## double perovskite Ba2CdWO6 (Fm-3m, No. 225)
DFT-HSE06 results
cell volume V: 582.7 Å³
number of formula units Z: 4

## orthorhombic Y6Mg5Sn (Cmmm, No. 65)
DFT-r2SCAN results
cell volume V: 652.8 Å³
number of formula units Z: 2

## monoclinic GeCl2Br2 (C2/c, No. 15)
r²SCAN+D3(BJ) results
cell volume V: 631.9 Å³
number of atoms in the cell: 20

## tetragonal La2Au4Ga3Bi (P-4m2, No. 115)
DFT-r2SCAN results
cell volume V: 224.5 Å³
number of formula units Z: 1

## GeZn2O3 (Cm)
SevenNet-0 (machine-learned potential) results
cell volume V (Z = 4): 318.5 Å³

## tetragonal Cs2TlGaCl6 (P4/mmm, No. 123)
DFT-r2SCAN results
cell volume V: 313.7 Å³
number of atoms in the cell: 10

## tetragonal CaNiZnSi2 (I-4m2, No. 119)
PET-OMat-S (machine-learned potential) results
cell volume V (10 atoms): 164.2 Å³
volume per atom: 16.42 Å³

## orthorhombic Mg3ScTe4 (Cmmm, No. 65)
DFT-PBEsol results
cell volume V: 411.7 Å³
number of atoms in the cell: 16
volume per atom: 25.73 Å³

## monoclinic Rb2Mn4S5 (C2/m, No. 12)
DFT-PBE results
cell volume V (Z = 2): 568.3 Å³

## L12 La3In
DFT-PBE results
cell volume V: 130.9 Å³
number of formula units Z: 1

## orthorhombic YMgSi (Pnma, No. 62)
DFT-PBE results
cell volume V: 258.7 Å³
number of formula units Z: 4

## tetragonal Cr3Mn4 (I4/mmm, No. 139)
DFT-r2SCAN results
cell volume V: 152.2 Å³
number of atoms in the cell: 14
volume per atom: 10.87 Å³

## TiIrBi (F-43m)
DFT-r2SCAN results
cell volume V: 246.1 Å³
number of formula units Z: 4
volume per atom: 20.51 Å³

## monoclinic Ca3Cd2Sb4 (C2/m, No. 12)
PET-OMat-S (machine-learned potential) results
cell volume V: 521.9 Å³
number of formula units Z: 2

## CsRbK4Br6 (C2/m)
PET-MAD-S 1.6 (machine-learned potential) results
cell volume V: 934.8 Å³
number of atoms in the cell: 24

## cubic Ba4Co (Pm-3m, No. 221)
MACE-MPA-0 (machine-learned potential) results
cell volume V (5 atoms): 253.4 Å³
volume per atom: 50.68 Å³